| Compound | Symmetry | Functional | Result |
|---|---|---|---|
| FeSb2 | Pnnm | r²SCAN+rVV10 | unit cell volume 123.6 Å³; number of atoms in the cell 6 |
| Ca2Tm6CP6 | No. 225 | r2SCAN | cell volume V (Z = 4) 1393 Å³ |
| Hg2S2O7 | No. 5 | r²SCAN+D4 | volume of the conventional unit cell (Z = 2) 318.8 Å³ |
| MnSi2 | No. 123 | PBEsol | unit cell volume (3 atoms) 37.95 Å³; volume per atom 12.65 Å³ |
| BeCu2GeTe4 | No. 121 | vdW-DF2 | cell volume V (16 atoms) 464.6 Å³ |
| quartz (SiO2) | No. 154 | PBEsol | volume of the conventional unit cell 107.9 Å³; number of atoms in the cell 9 |
| PtTe | No. 166 | r²SCAN+rVV10 | unit cell volume (hexagonal axes) 285.5 Å³; number of formula units Z 6; volume per atom 23.79 Å³ |
| Cs2NaGdP2 | Ibam | r²SCAN+rVV10 | volume of the conventional unit cell 802.3 Å³; number of atoms in the cell 24 |